{"formula": "CrBr3", "sg": "R-3", "xc": "DFT (LDA)", "total magnetic moment [μB per formula unit]": 3.0}
{"formula": "EuNbO3", "sg": "Imma", "xc": "DFT (r2SCAN)", "magnetic moment per formula unit [μB]": 6.81}
{"formula": "ilmenite-type ZnSiO3", "xc": "hybrid DFT (HSE06)", "total spin moment per formula unit [μB]": 0.00}
{"formula": "Rb2VF6", "sg": "I4/mmm", "xc": "DFT (r2SCAN)", "remark": "the magnetic order is undecided", "net magnetic moment per formula unit [μB]": 1.00}
{"formula": "D03 Fe3Ni", "xc": "DFT (r2SCAN)", "total spin moment [μB/formula unit]": 9.4}
{"formula": "Ba2NiReO6", "sg": "Fm-3m", "xc": "r2SCAN+U", "total spin moment [μB/formula unit]": 3.0}
{"formula": "inverse perovskite Ba3GeO", "sg": "Pnma", "xc": "r2SCAN+rVV10", "net moment [μB per formula unit]": 0.00}
{"formula": "kesterite-type Cu2ZnSnS4", "xc": "hybrid DFT (HSE06)", "net moment [μB per formula unit]": 0.00}
{"formula": "Zn4TeSe3", "sg": "P-43m", "xc": "r2SCAN+rVV10", "magnetic moment [μB per formula unit]": 0.00}
{"formula": "KPb2CeSe4", "sg": "P2/m", "xc": "r2SCAN+rVV10", "net magnetic moment [μB per formula unit]": 0.00}
{"formula": "HoHg2", "sg": "P-62m", "xc": "DFT-PBEsol", "remark": "4f moments left out", "magnetic moment per formula unit [μB]": 0.00}
{"formula": "FeNi3", "sg": "P4/mmm", "xc": "rVV10", "remark": "not the ground state", "net magnetic moment [μB per formula unit]": 0.44}
{"formula": "TaNbO2I4", "sg": "Cm", "xc": "r2SCAN+rVV10", "net magnetic moment per formula unit [μB]": 0.00}
{"formula": "La2Ru2Al", "sg": "Cmce", "xc": "DFT (r2SCAN)", "net moment [μB/formula unit]": 0.00}
{"formula": "Ca7HgTa32O88", "sg": "P312", "xc": "DFT (r2SCAN)", "total spin moment [μB per formula unit]": 0.00}
{"formula": "YPtAs", "sg": "P6_3/mmc", "xc": "DFT (r2SCAN)", "total spin moment [μB per formula unit]": 0.00}